Calculated properties

With hybrid DFT (HSE06), we obtain for triclinic TlTeI₃ (P1) a magnetic moment of 0.00 μB per atom.
With DFT (r2SCAN), we obtain for monoclinic Na₃Li₂NbO₄(O₂) (C2/c) a magnetic moment of 0.00 μB per atom.
Calculations on Al3CrO6 (Pc) with r²SCAN+U yield a magnetic moment of 0.00 μB per atom.
With PBE0, we obtain for rhombohedral Sr₂HfZrO₆ (R3̄) a magnetic moment of 0.00 μB per atom.
With SCAN, we obtain for triclinic copper metavanadate (P1̄) a magnetic moment of 0.11 μB per atom.
Calculations on NiVTeS3 (P3m1) with r²SCAN+rVV10 (remark: the magnetic order is undecided) yield a magnetic moment of 0.00 μB per atom.
Calculations on GdNiO2 (C2/m) with r²SCAN+U yield a magnetic moment of 0.00 μB per atom.
Calculations on cubic Mg₄Rh₇As₆ (Im3̄m) with DFT (r2SCAN) yield a magnetic moment of 0.00 μB per atom.
With r²SCAN+rVV10, we obtain for cubic Cs₂PuBr₆ (Fm3̄m) a magnetic moment of 0.00 μB per atom.
Calculations on V12Ni8GeSi3 (R-3m) with DFT (r2SCAN) yield a magnetic moment of 0.85 μB per atom.
Calculations on tetragonal MnPt₆In (P4/mmm) with r²SCAN+SOC yield a magnetic moment of 0.56 μB per atom.
With DFT (r2SCAN), we obtain for BaSrGa2Se5 (P-1) a magnetic moment of 0.00 μB per atom.